Compound & Symmetry & System & Theory & Remark & Result \\
\hline
intermetallic ZrNi$_5$ & C2/m, No. 12 & - & GAM & - & DOS near E$_F$ (about ±0.2 eV) 1.037 states/eV per atom \\
CaRuIrSi2 & I-4m2 & (100) surface, 6.2 Å film & HSE06 & - & DOS near E$_F$ (about ±0.2 eV) 0.350 states/eV per atom \\
CaTeSe$_2$ & P4mm, No. 99 & - & PBEsol & doubtful: the k-mesh, or the interpolation on it, may be too coarse & DOS near E$_F$ (about ±0.2 eV) 0.032 states/eV per atom \\
intermetallic BaMg$_2$Zn$_2$ & C2/m, No. 12 & - & PBEsol & - & DOS near E$_F$ (about ±0.2 eV) 0.694 states/eV per atom; direction-averaged Drude plasma frequency 4.343 eV; ⟨ρλ⟩ (orientational average) 14.37 10⁻¹⁶ Ω m² \\
rocksalt InSe & - & (001) slab, 11.6 Å thick film & TASK & - & DOS near E$_F$ (about ±0.2 eV) 0.376 states/eV per atom \\
Nb2CSb & R-3m & - & LAK & - & DOS near E$_F$ (about ±0.2 eV) 0.697 states/eV per atom; average electron speed at the Fermi level 4.175 10⁵ m/s \\
La$_6$LuScO$_2$ (lanthanum lutetium scandium oxide) & Fm-3m, No. 225 & -0.5% isotropic strain within the (001) plane & r2SCAN & - & DOS near E$_F$ (about ±0.2 eV) 0.825 states/eV per atom; strain energy 0.419 meV/atom; average of the two in-plane principal stresses (tension taken as positive) -0.487 GPa \\
A15 Ti$_3$Pt & - & [110], [001] shear strain component = +1.5% & optB88-vdW & - & DOS near E$_F$ (about ±0.2 eV) 1.298 states/eV per atom \\
NbRhCo4 & F-43m & - & PBEsol & - & DOS near E$_F$ (about ±0.2 eV) 1.576 states/eV per atom; spin polarization near the Fermi level -62.96 %; maximum local spin moment 1.400 μ_B \\
Ru2Ga3 & I4/mmm & +1.5% uniaxial strain along [100] & r2SCAN+D3(BJ)-ATM+SOC & - & DOS near E$_F$ (about ±0.2 eV) 0.342 states/eV per atom; strain energy 2.217 meV/atom; σ$_{uniaxial}$ (tensile > 0) 3.424 GPa \\
Ti2PdCuGa4 & Amm2 & - & r2SCAN & - & DOS near E$_F$ (about ±0.2 eV) 0.517 states/eV per atom \\
intermetallic Hf$_3$ZrPd$_2$ & P4mm, No. 99 & - & LDA & - & DOS near E$_F$ (about ±0.2 eV) 0.702 states/eV per atom \\
intermetallic ScNiZn$_4$ & P-6m2, No. 187 & using the YNiZn$_4$ cell parameters & HSE06 & - & DOS near E$_F$ (about ±0.2 eV) 0.401 states/eV per atom \\
MoSi2-type Zr2Pd & I4/mmm & - & HSE06 & - & DOS near E$_F$ (about ±0.2 eV) 0.469 states/eV per atom; average electron speed at the Fermi level 6.212 10⁵ m/s \\
intermetallic TiPtAl$_2$ & P4/mmm, No. 123 & - & HSE06 & - & DOS near E$_F$ (about ±0.2 eV) 0.266 states/eV per atom; average electron speed at the Fermi level 5.931 10⁵ m/s \\
PdZrAs$_2$ (palladium zirconium arsenide) & P4/nmm, No. 129 & (100) slab, 7.7 Å thick film & PBEsol & - & DOS near E$_F$ (about ±0.2 eV) 0.690 states/eV per atom \\
intermetallic TiZr$_4$ & R-3m, No. 166 & - & TM & - & DOS near E$_F$ (about ±0.2 eV) 2.010 states/eV per atom \\
Nb2WCo4Ag & Pmmm & - & r2SCAN & - & DOS near E$_F$ (about ±0.2 eV) 0.858 states/eV per atom \\
LaAgAs (lanthanum silver arsenide) & P-6m2, No. 187 & - & PBEsol & - & DOS near E$_F$ (about ±0.2 eV) 0.796 states/eV per atom; average electron speed at the Fermi level 3.184 10⁵ m/s; Voigt–Reuss–Hill shear modulus 45.84 GPa; VRH Young's modulus 116.3 GPa; direction-averaged Drude plasma frequency 3.376 eV; ħω_p,ab 3.339 eV \\
TaNb$_3$AsBi$_3$ & Pmm2, No. 25 & +1.2% axial strain in the [010] direction & optPBE-vdW & - & DOS near E$_F$ (about ±0.2 eV) 0.315 states/eV per atom; strain energy 0.869 meV/atom; σ$_{uniaxial}$ (tensile > 0) 1.004 GPa \\
intermetallic TiTaMn & - & (110) thin film, thickness ≈ 11 Å, Hf substituted for the outermost Mn & OFR2 & - & DOS near E$_F$ (about ±0.2 eV) 0.954 states/eV per atom \\
intermetallic W$_3$TiRh$_2$ & Fmm2, No. 42 & - & r2SCAN+SOC & - & DOS near E$_F$ (about ±0.2 eV) 0.806 states/eV per atom \\
GaO (gallium oxide) & P6$_3$mc, No. 186 & - & PBEsol+D3 & - & DOS near E$_F$ (about ±0.2 eV) 0.351 states/eV per atom; average electron speed at the Fermi level 5.491 10⁵ m/s; relative energy vs. the Immm polymorph 494.2 meV/atom \\
AuSn & P21/m & - & HSE06 & - & DOS near E$_F$ (about ±0.2 eV) 0.358 states/eV per atom; average electron speed at the Fermi level 10.80 10⁵ m/s \\
intermetallic Zr$_4$Cu & I4/mmm, No. 139 & - & HSE06 & - & DOS near E$_F$ (about ±0.2 eV) 0.747 states/eV per atom \\
B20 PdGa & - & - & LDA & doubtful & DOS near E$_F$ (about ±0.2 eV) 0.243 states/eV per atom \\
Sc4AsSe3 & Cmmm & +3% biaxial strain in the (001) plane, other dimensions held & r2SCAN+rVV10 & - & DOS near E$_F$ (about ±0.2 eV) 0.503 states/eV per atom; strain energy 21.82 meV/atom; average of the two in-plane principal stresses (tension taken as positive) 5.386 GPa \\
Ti$_2$NbSi$_2$ (titanium niobium silicide) & P4/mbm, No. 127 & - & HSE06 & - & DOS near E$_F$ (about ±0.2 eV) 0.340 states/eV per atom; Voigt–Reuss–Hill shear modulus 114.5 GPa; VRH Young's modulus 282.0 GPa; second-order elastic constant C$_{11}$ 368.5 GPa; second-order elastic constant C$_{12}$ 98.82 GPa; second-order elastic constant C$_{13}$ 114.1 GPa \\
HfSn2 & P6422 & - & r2SCAN & - & DOS near E$_F$ (about ±0.2 eV) 0.375 states/eV per atom \\
TaSn$_3$S$_6$Se$_2$ & Pm, No. 6 & two-dimensional crystal, layer count 2 & r2SCAN & - & DOS near E$_F$ (about ±0.2 eV) 0.144 states/eV per atom \\
La$_2$Sb (lanthanum antimonide) & P4/nmm, No. 129 & (101) slab, 12.3 Å thick film & r2SCAN+SOC & doubtful & DOS near E$_F$ (about ±0.2 eV) 1.155 states/eV per atom \\
Ir8Ni & I4/mmm & +1.5% uniaxial strain along [100] & mTASK & - & DOS near E$_F$ (about ±0.2 eV) 1.020 states/eV per atom \\